{"formula": "CaMnRuAs2", "sg": "I-4m2", "xc": "DFT-r2SCAN", "remark": "metallic, and in good metals electrons carry most of the heat", "bulk over shear modulus": 2.61, "longitudinal sound speed [km/s]": 4.23, "transverse sound speed [km/s]": 2.13, "mean sound speed [km/s]": 2.39, "Debye temperature [K]": 269, "minimum lattice thermal conductivity [W/(m K)]": 0.67}
{"formula": "Ti2Ni2Pd", "sg": "P4/mbm", "xc": "DFT-r2SCAN", "remark": "metallic, and in good metals electrons carry most of the heat", "bulk over shear modulus": 2.42, "longitudinal sound speed [km/s]": 5.98, "transverse sound speed [km/s]": 3.09, "mean sound speed [km/s]": 3.46, "Debye temperature [K]": 432, "minimum lattice thermal conductivity [W/(m K)]": 1.2}